At the r2SCAN meta-GGA level, Ca2MnIr3 (R-3m) shows a ΔE_hull of 0.0 meV/atom, a cohesive energy of 5.29 eV/atom, an electronic density of states at the Fermi level N(EF) of 0.75 per eV per atom, an unrenormalized Sommerfeld coefficient γ0 of 10.56 mJ/(mol K²), a crystallographic density Dx of 11.05 g/cm^3 and a SOC-corrected formation energy of -0.501 eV/atom.

According to r2SCAN meta-GGA, ordered Hf0.8Ti0.2C (I4/m) has a constant-volume heat capacity at 50 K of 5.4 J/(mol K), a constant-volume heat capacity at 100 K of 15.6 J/(mol K), a constant-volume heat capacity at 200 K of 29.0 J/(mol K), a constant-volume heat capacity at 298 K of 37.2 J/(mol K), a constant-volume heat capacity at 600 K of 46.0 J/(mol K) and a constant-volume heat capacity at 1000 K of 48.4 J/(mol K).

At the r2SCAN meta-GGA level, SrMgPt2Ge2 (P-3m1) shows a ΔE_hull of 0.0 meV/atom, a cohesive energy of 4.61 eV/atom, an electronic density of states at the Fermi level N(EF) of 0.38 per eV per atom, an unrenormalized Sommerfeld coefficient γ0 of 5.40 mJ/(mol K²), a crystallographic density Dx of 8.93 g/cm^3 and a SOC-corrected formation energy of -0.819 eV/atom.

According to DFT (PBEsol), antiperovskite Mg3NBi has a lowest zone-center optical phonon frequency (negative if imaginary) of 138.3 1/cm, a mean linear thermal expansivity at 300 K of 14.50 ppm/°C, an average Grüneisen parameter at 300 K of 1.578, a Cp at 300 K of 112.20 J/(mol K), a S at 298.15 K of 134.65 J/(mol K) and a ne − no of 0.000.

According to r2SCAN meta-GGA, SrNi5Sn3 (Cmcm) has a ΔE_hull of 70 meV/atom, a cohesive energy of 4.10 eV/atom, an electronic density of states at the Fermi level N(EF) of 0.56 per eV per atom, an unrenormalized Sommerfeld coefficient γ0 of 11.88 mJ/(mol K²), a crystallographic density Dx of 7.61 g/cm^3 and a SOC-corrected formation energy of -0.226 eV/atom.

At the PBEsol+DMFT level, Ti3GaN (Pm-3m) shows an electronic specific-heat coefficient γ of 12.580 mJ/(mol K²).

At the PBEsol+DMFT level, PdPtZnTe6 (P312) shows an electronic specific-heat coefficient γ of 10.764 mJ/(mol K²).

At the r2SCAN meta-GGA level, SrCF (C2/m) shows a vibrational entropy at 50 K of 6.0 J/(mol K), a vibrational entropy at 100 K of 23.1 J/(mol K), a vibrational entropy at 200 K of 56.7 J/(mol K), a vibrational entropy at 298 K of 81.3 J/(mol K), a vibrational entropy at 600 K of 128.7 J/(mol K) and a vibrational entropy at 1000 K of 165.0 J/(mol K).

At the r2SCAN+U level, Mn3O5F (P-1) shows a ΔE_hull of 33 meV/atom, an electronic density of states at the Fermi level N(EF) of 0.12 per eV per atom, an unrenormalized Sommerfeld coefficient γ0 of 2.61 mJ/(mol K²) and a crystallographic density Dx of 4.96 g/cm^3.

At the PBEsol+DMFT level, ordered Zr0.5Ti0.5 (P-6m2) (superlattice, 1/1 stacking) shows an electronic specific-heat coefficient γ of 2.795 mJ/(mol K²).

At the PBEsol+DMFT level, Mo2WAl3O12 (C2/m) shows an electronic specific-heat coefficient γ of 25.58 mJ/(mol K²).

At the r2SCAN meta-GGA level, ordered Ta0.5Nb0.5Ir (P4/mmm) shows a ΔE_hull of 15 meV/atom, a cohesive energy of 7.78 eV/atom, an electronic density of states at the Fermi level N(EF) of 0.73 per eV per atom, an unrenormalized Sommerfeld coefficient γ0 of 3.44 mJ/(mol K²), a crystallographic density Dx of 17.25 g/cm^3 and a SOC-corrected formation energy of -0.619 eV/atom.

At the r2SCAN meta-GGA level, Cu5GaGe (Cmcm) shows a ΔE_hull of 82 meV/atom, a cohesive energy of 3.72 eV/atom, an electronic density of states at the Fermi level N(EF) of 0.28 per eV per atom, an unrenormalized Sommerfeld coefficient γ0 of 4.62 mJ/(mol K²) and a crystallographic density Dx of 8.33 g/cm^3.

At the r2SCAN meta-GGA level, CeCm4O10 (I4/mmm) shows a ΔE_hull of 4 meV/atom, a cohesive energy of 6.33 eV/atom, an electronic density of states at the Fermi level N(EF) of 0.47 per eV per atom, an unrenormalized Sommerfeld coefficient γ0 of 1.32 ×10⁻⁴ k_B/K per atom, a crystallographic density Dx of 10.74 g/cm^3 and a total magnetic moment of 24 μB per formula unit.

According to r2SCAN meta-GGA, CeYSeS (R3m) has a ΔE_hull of 0.0 meV/atom, a cohesive energy of 5.60 eV/atom, an electronic density of states at the Fermi level N(EF) of 0.54 per eV per atom, an unrenormalized Sommerfeld coefficient γ0 of 5.12 mJ/(mol K²) and a crystallographic density Dx of 5.85 g/cm^3.

At the r2SCAN+U level, K4CaPu3O8 (R-3m) shows a ΔE_hull of 1 meV/atom, an electronic density of states at the Fermi level N(EF) of 0.26 per eV per atom, an unrenormalized Sommerfeld coefficient γ0 of 9.9 mJ/(mol K²), a crystallographic density Dx of 6.48 g/cm^3 and a density of states at the Fermi level with spin-orbit coupling of 0.36 per eV per atom.

According to r2SCAN meta-GGA, hollandite KIr4O8 (C2/m) has a ΔE_hull of 40 meV/atom, a cohesive energy of 4.99 eV/atom, an electronic density of states at the Fermi level N(EF) of 0.28 per eV per atom, an unrenormalized Sommerfeld coefficient γ0 of 8.7 mJ/(mol K²), a crystallographic density Dx of 9.56 g/cm^3 and a SOC-corrected formation energy of -1.009 eV/atom.

At the r2SCAN+rVV10 level, Ba2BiSnTe5 (Cmc21) shows a ΔE_hull of 23 meV/atom, a cohesive energy of 3.62 eV/atom, an electronic density of states at the Fermi level N(EF) of 0.20 per eV per atom, an unrenormalized Sommerfeld coefficient γ0 of 4.32 mJ/(mol K²), a crystallographic density Dx of 6.14 g/cm^3 and a SOC-corrected formation energy of -1.046 eV/atom.

At the a learned potential, harmonic, at constant volume, without any electrons' part, on a structure that the potential relaxed and DFT didn't level, Sc5Ge3 (P63/mcm) (element: Sc) shows a harmonic heat capacity at 298 K by a learned potential of 185.6 J/(mol K).

At the r2SCAN meta-GGA level, Sr2AlO4 (I4/mmm) shows a constant-volume heat capacity at 50 K of 21.0 J/(mol K), a constant-volume heat capacity at 100 K of 63.0 J/(mol K), a constant-volume heat capacity at 200 K of 118.3 J/(mol K), a constant-volume heat capacity at 298 K of 143.5 J/(mol K), a constant-volume heat capacity at 600 K of 165.9 J/(mol K) and a constant-volume heat capacity at 1000 K of 171.5 J/(mol K).

At the r2SCAN meta-GGA level, NaAu3Ge (Pa-3) shows a ΔE_hull of 0.0 meV/atom, a cohesive energy of 3.30 eV/atom, an electronic density of states at the Fermi level N(EF) of 0.11 per eV per atom, an unrenormalized Sommerfeld coefficient γ0 of 1.25 mJ/(mol K²), a crystallographic density Dx of 12.14 g/cm^3 and a SOC-corrected formation energy of -0.249 eV/atom.

According to PBEsol+DMFT, Ta2NbP3 (R32) has an electronic specific-heat coefficient γ of 2.400 mJ/(mol K²).

According to r2SCAN meta-GGA, La4IrIn3 (P4/mmm) has a ΔE_hull of 67 meV/atom, a cohesive energy of 4.40 eV/atom, an electronic density of states at the Fermi level N(EF) of 0.73 per eV per atom, an unrenormalized Sommerfeld coefficient γ0 of 13.76 mJ/(mol K²), a crystallographic density Dx of 7.88 g/cm^3 and a SOC-corrected formation energy of -0.638 eV/atom.

At the r2SCAN meta-GGA level, MnPt3Ge (P-1) shows a ΔE_hull of 97 meV/atom, a cohesive energy of 5.29 eV/atom, an electronic density of states at the Fermi level N(EF) of 0.28 per eV per atom, an unrenormalized Sommerfeld coefficient γ0 of 3.30 mJ/(mol K²), a crystallographic density Dx of 15.44 g/cm^3 and a SOC-corrected formation energy of -0.427 eV/atom.